First-principles data

## AlNb2C (Cm)
GGA-PBEsol results
remark: doubtful: it relaxed to a cell whose proportions differ from the given one's by over 8%
volume of the conventional unit cell (Z = 2): 114.6 Å³

## hexagonal Ir3LaGeSi (#191)
GGA-PBEsol results
volume of the conventional unit cell: 203.6 Å³
number of formula units Z: 2

## CSi3 (P-4m2)
GGA-PBEsol results
volume of the conventional unit cell (Z = 1): 58.42 Å³

## cubic intermetallic NbAl3 (#221)
HSE results
volume of the conventional unit cell (Z = 1): 62.64 Å³

## tetragonal Co2AsO4Cl (#129)
r²SCAN results
volume of the conventional unit cell: 199.5 Å³
number of formula units Z: 2
volume per atom: 12.47 Å³

## orthorhombic intermetallic AlPd2Ga (#63)
PET-OMat-S (machine-learned potential) results
volume of the conventional unit cell: 237.1 Å³
number of formula units Z: 4
volume per atom: 14.82 Å³

## Sc6Hf3TiN8 (Cm)
r²SCAN results
volume of the conventional unit cell: 456.1 Å³
number of atoms in the cell: 36

## hexagonal titanium palladium germanide TiPdGe (#189)
SevenNet-l3i5 (machine-learned potential) results
volume of the conventional unit cell (Z = 3): 143.1 Å³

## SnPt3S8 (P-3m1)
PET-OMat-S+D3(BJ) (machine-learned potential) results
volume of the conventional unit cell (Z = 1): 223.7 Å³

## D03 Fe3Ge
SevenNet-0 (machine-learned potential) results
volume of the conventional unit cell (16 atoms): 189.2 Å³

## hexagonal Zr2BTe (#194)
TM results
volume of the conventional unit cell (Z = 2): 151.2 Å³
volume per atom: 18.90 Å³

## tetragonal intermetallic Ni2Au3Al3 (#99)
PET-OMat-S (machine-learned potential) results
volume of the conventional unit cell (Z = 1): 119.5 Å³
volume per atom: 14.94 Å³

## rhombohedral Al3Ga4P2As5 (#160)
GFN1-xTB (tight binding) results
volume of the conventional unit cell (hexagonal axes): 952.7 Å³
number of atoms in the cell: 42
volume per atom: 22.68 Å³

## monoclinic ordered Ta0.5Nb0.5IrGe (#6)
r²SCAN results
volume of the conventional unit cell: 428.9 Å³
number of atoms in the cell: 24

## orthorhombic GaZnGeN3 (#20)
HSE results
volume of the conventional unit cell (Z = 4): 272.2 Å³

## tetragonal europium rhodium silicide Eu3Rh4Si16 (#139)
PBE+U results
volume of the conventional unit cell (Z = 2): 829.8 Å³
volume per atom: 18.04 Å³

## orthorhombic YGe2N3 (#64)
r²SCAN results
volume of the conventional unit cell (48 atoms): 726.7 Å³
volume per atom: 15.14 Å³

## tetragonal ordered PbS0.2Se0.4Te0.4 (#107)
MACE-MPA-0 (machine-learned potential) results
volume of the conventional unit cell (20 atoms): 643.6 Å³
volume per atom: 32.18 Å³

## trigonal Cd5MgS3Se3 (#156)
CAM-B3LYP results
volume of the conventional unit cell: 321.4 Å³
number of formula units Z: 1

## orthorhombic intermetallic Pd3Ag (#65)
GGA-PBEsol results
volume of the conventional unit cell (Z = 2): 120.0 Å³

## orthorhombic hafnium oxide HfO2 (#61)
GGA-PBEsol results
volume of the conventional unit cell: 311.2 Å³
number of atoms in the cell: 24
volume per atom: 12.97 Å³

## hexagonal manganese iron gallium oxide Mn4FeGaO7 (#194)
PBE+U results
volume of the conventional unit cell: 333.3 Å³
number of atoms in the cell: 26

## Cu3AsS4 (P-43m)
PET-OMAD-S (machine-learned potential) results
volume of the conventional unit cell (Z = 1): 142.6 Å³

## orthorhombic AgLaSrSeTe2 (#63)
PET-OMat-S (machine-learned potential) results
volume of the conventional unit cell: 745.8 Å³
number of formula units Z: 4

## β-In2CdSe4 (#82)
r2SCAN+rVV10 results
volume of the conventional unit cell: 400.5 Å³
number of atoms in the cell: 14

## trigonal manganese nickel palladium oxide MnNiPdO6 (#149)
rVV10 results
volume of the conventional unit cell: 97.55 Å³
number of atoms in the cell: 9
volume per atom: 10.84 Å³

## Aurivillius oxyfluoride NiBi2O2F4 (#139)
r²SCAN results
volume of the conventional unit cell (18 atoms): 232.6 Å³

## tetragonal intermetallic V3Pd2Pt (#123)
AM05 results
volume of the conventional unit cell: 81.63 Å³
number of formula units Z: 1

## orthorhombic manganese iron cobalt boride Mn3FeCo4B4 (#38)
GGA-PBEsol results
volume of the conventional unit cell: 204.6 Å³
number of atoms in the cell: 24

## trigonal strontium magnesium oxide SrMg7O8 (#156)
GGA-PBEsol results
volume of the conventional unit cell (16 atoms): 206.2 Å³

## monoclinic Si2GeC (#12)
GFN1-xTB (tight binding) results
volume of the conventional unit cell: 264.4 Å³
number of atoms in the cell: 16
volume per atom: 16.53 Å³

## Ga2BAs3 (P3m1)
GGA-PBE results
volume of the conventional unit cell: 122.2 Å³
number of formula units Z: 1